Simulation summary

According to r2SCAN, YPdIn [P-62m] has a wavelength (dip in reflectance) of 420 nm and a reflectance (dip in reflectance) of 42 %.
According to r²SCAN+U shifted to the HSE06 gap, Cu2MnO4 [I41/amd, tetragonal] has a refractive index at long wavelengths of 2.91, an electronic permittivity of 8.45, a refractive index at 589 nm of 4.63, a birefringence at long wavelengths of 0.992, a birefringence at 589 nm of 2.758 and an onset of direct absorption at 1 per μm of 1.51 eV.
According to r2SCAN, YPt2Zn [Pnma] has an interband ε2 (0.5 eV) of 72, an interband ε2 (0.75 eV) of 36, an interband ε2 (1 eV) of 25, an interband ε2 (1.25 eV) of 21, an interband ε2 (1.5 eV) of 19 and an interband ε2 (2 eV) of 21.
According to r2SCAN, Zn2CdO3 [Cmc21, orthorhombic] has a volume of 13.2 Å³/atom.
According to r²SCAN+rVV10, Na3Te2I [P63/mmc] has a shear modulus of 10 GPa and a Young's modulus of 24 GPa.
At the r2SCAN level, CsTlHg2F8 [P2/m] shows a volume of 18.3 Å³/atom.
According to PET-OMat-S (machine-learned potential), TiNiB4 [Cmmm, orthorhombic] (remark: without LO-TO splitting) has a top optical phonon of 1054 cm-1.
At the r²SCAN with HSE06 band edges level, a crystalline IrNi/HfSiO4 gate stack (remark: a learned potential made the glass; doubtful) shows a hole barrier of 3.668 eV.
At the r2SCAN level, La4RuPd2 [C2/m] shows a field gradient Vzz (Ru) of 6.02 ×10²¹ V/m², a field gradient's asymmetry (Ru) of 0.12, a quadrupole coupling size (Ru) of 66.9 MHz, a highest NQR line (Ru) of 20.0 MHz, a field gradient Vzz (Pd) of -6.28 ×10²¹ V/m² and a field gradient's asymmetry (Pd) of 0.90.
At the PBEsol level, HfNbCN [I41md, tetragonal] shows a lowest optical phonon at the zone centre (negative if imaginary) of 151.2 cm⁻¹, a resistivity from phonons at 300 K (in the basal plane) of 20.42 μΩ cm, a resistivity from phonons at 300 K (along c) of 78.52 μΩ cm, an electron-phonon coupling constant λ of 0.813 and an electrons' mean free path at 300 K of 3.510 nm.
According to r2SCAN, Y2CoGa [P21/m, monoclinic] has a net moment of 0.00 μB/atom.
According to r2SCAN, CoPd4In3 [P2/m] (+1.6% biaxial strain in the (001) plane) has a density of states within about 0.4 eV of the Fermi level of 0.380 states/eV per atom, a largest spin moment on one atom of 1.951 μB, an energy relative to the unstrained cell of 4.009 meV/atom and a mean in-plane stress, positive in tension of 2.300 GPa.